Computed values

RbHg2InS4 in I222 by hybrid DFT (HSE06) → computed direct band gap 2.88 eV, bandgap calculated with spin–orbit coupling (SOC) 2.68 eV, computed smallest direct gap including spin–orbit coupling (SOC) 2.89 eV
Cmcm LaRh(010) on R-3m SrCN2(01-12) by r2SCAN+rVV10 with HSE06 band edges (remark: this method failed a lab check: a barrier's change between two metals on one substrate) → n-type Schottky barrier 1.07 eV, p-type Schottky barrier 3.34 eV
AlIrF₆ in R3̄ by DFT (r2SCAN) → ΔH_f -2.67 eV atom⁻¹
cubic antiperovskite Ca₃AuN by DFT (r2SCAN) → ε′(633 nm) 0.11, ε_2 at 633 nm 2.5
Cu₂CdGeSe₄ (copper cadmium germanium selenide) in Pc, negative charge carriers (e⁻) by r2SCAN + SOC (remark: The undoped crystal's own electrons and holes change the coefficient by 10 μV/K or more up to 10¹⁸ per cm³ at 600 K and up to 10¹⁹ at 900 K, and the second set's often at heavier doping and lower temperature too. Those values hang on the gap, and on giving electrons and holes the same relaxation time. r2SCAN usually makes a gap too narrow. HSE06 gives these bands a gap of 0.85 eV) → Seebeck coefficient at 300 K and a carrier concentration of 1e+18 cm⁻³ -139 μV K⁻¹, Seebeck coefficient at 300 K and a carrier concentration of 1e+19 cm⁻³ -53 μV K⁻¹
Ta₆Nb₅Sb in Immm by DFT (r2SCAN) → mean atomic volume 18.2 Å^3/atom
Cu₃TaTeSe₃ in R3m by DFT (r2SCAN) → energy above the convex hull 0.0 meV atom⁻¹, cohesive energy E_c 4.22 eV atom⁻¹, density 6.45 g/cm^3, formation energy E_f calculated with spin–orbit coupling (SOC) -0.528 eV atom⁻¹
Ti₁₀Ge₃Si₃ in P6̄2m by DFT (r2SCAN) (remark: metallic, and in good metals electrons carry most of the heat) → bulk modulus divided by modulus of rigidity 1.50, longitudinal wave velocity 7.24 km/s, v_t 4.31 km/s, average sound velocity 4.77 km/s, Debye temperature T_D 567 K, minimum lattice thermal conductivity 1.4 W/m·K
Sr₄Ag₂O in I4/mmm by DFT (r2SCAN) → density of states at the Fermi level 0.35 per eV per atom
wurtzite-derived Mg₂SbN₃(100) surface, Mg-terminated, with N beneath, from the bulk band edges by DFT (r2SCAN) → surface electron affinity χ 3.04 eV
V2TeSe6 in P-31m by LAK → net spin moment 0.25 μB per atom
SnPb₄S₂Te₃ in I4mm, under biaxial strain of -0.8% in the (001) plane by hybrid DFT (HSE06) → a-axis length 4.421 Å, cell length c 31.65 Å, density 7.487 g/cm^3, avg. NN distance r_NN 2.960 Å, shortest center-to-vertex distance in the Te coordination polyhedron 3.083 Å, distance from Te to its farthest first-shell neighbor 3.646 Å
WHfS4 in P-6m2 by HSE06+D3(BJ) (remark: without LO-TO splitting) → highest optical phonon frequency at Γ 433 1/cm
Sr₂GaTaO₆ (strontium gallium tantalate) in I4/m, point defect Cr_Ta, in the growth regime where the defect forms most readily by r2SCAN with HSE06 band edges → formation energy (charge -1, Fermi level at VBM) 2.88 eV, formation energy (charge -2, Fermi level at VBM) 5.50 eV, formation energy (charge -3, Fermi level at VBM) 11.45 eV
cubic scandium oxide, v_Sc–Hᵢ pair by PBE0 → metastable acceptor level (0/-) above E_v 1.88 eV, metastable double acceptor level (-/2-) above E_v 1.87 eV
ZrNiGe(112̄0) surface in P6₃mc, 8.1 Å thick by DFT (PBEsol) → work function φ 4.21 eV
rhombohedral SrZrN₂(101̄4) deposited on orthorhombic perovskite KNbO₃(010) by r2SCAN+rVV10 → interfacial work of separation 0.81 J m⁻², shortest distance across the interface 2.37 Å, dipole-induced potential shift at the interface -1.32 eV
RbNaMgP₂O₇ in Pna2₁ by DFT (r2SCAN) → minimum P–O interatomic distance 1.50 Å, minimum Mg–O interatomic distance 1.95 Å, minimum Na–O interatomic distance 2.26 Å, minimum Rb–O interatomic distance 2.90 Å
Zr6MoBi2 in P-62m by DFT (r2SCAN) → C11 159 GPa, C12 102 GPa, C13 71.2 GPa, C33 151 GPa, C44 65.7 GPa
C₁₂H₂₂Br₂MgN₁₀O₆ in P1̄ by r2SCAN+rVV10 → mean atomic volume 10.2 Å^3/atom
ScW₂Tc₃ in P4/mmm by DFT (r2SCAN) → bare intraband plasma frequency ħω_p 3.87 eV, minimum unscreened plasma energy over polarizations 3.21 eV, lowest plasmon energy ħω_pl 11.37 eV, solar absorptance of an opaque sample 40 %, fraction of daylight transmitted by a 10-nm-thick film 9 %, hyperbolic bandwidth 0.00 eV
GdScBr₆ in C2 by hybrid DFT (HSE06) → computed direct band gap 4.25 eV
Ta₂Au₃ in Fmmm by hybrid DFT (HSE06) → computed band-gap energy 0.00 eV
Li₂₃Sr₆ in Fm3̄m by DFT (r2SCAN) → computed band-gap energy 0.00 eV
BiCo2O6 in P-31m by r2SCAN+U → G-modulus 86.0 GPa, elastic modulus 224 GPa, Poisson's coefficient ν 0.31, density 7.65 g/cm^3, modulus of hydrostatic compression 189 GPa, A^U 0.13
AgMg₃(CO₃)₄ in C2 by DFT (r2SCAN) → minimum C–O interatomic distance 1.26 Å, minimum Mg–O interatomic distance 2.02 Å, minimum Ag–O interatomic distance 2.27 Å
TlPbVO₅ in C2/c by hybrid DFT (HSE06) → computed band-gap energy 3.06 eV
V3SiC in Pnma by DFT (r2SCAN) → ρλ figure of merit along the worst transport axis 28.8 ×10⁻¹⁶ Ω m²
C₄₀H₁₆Br₂N₈O₂ in C2 by r2SCAN+rVV10 → energy above the convex hull 369 meV atom⁻¹, cohesive energy E_c 5.65 eV atom⁻¹, density 1.64 g/cm^3
Hf₂ZrFe₄Si₄ in Immm by DFT (r2SCAN) → G-modulus 102 GPa, elastic modulus 251 GPa, Poisson's coefficient ν 0.23, density 8.13 g/cm^3, modulus of hydrostatic compression 154 GPa, A^U 0.39
Mo₃Mn(113) surface in P4/mmm by DFT (r2SCAN) → work function φ 3.97 eV
Mg3Nb2S8 in C2/m by SevenNet-l3i5 (machine-learned potential) → lowest q = 0 optical phonon frequency ν_opt (minus sign if imaginary) 74.01 1/cm